Simulation summary

In(001) (I4/mmm)/Bi₄Ge₃O₁₂(100) (I4̄3d) interface
functional: r²SCAN+rVV10
remark: this method failed a lab check: work of separation
work of separation per unit area: 1.02 J/m^2

TiTaN (P4/mmm)
functional: DFT (PBEsol)
resistivity–mean free path product in the basal plane: 12.63 10⁻¹⁶ Ω m²
product of resistivity and electron mean free path along the c direction: 14.47 10⁻¹⁶ Ω m²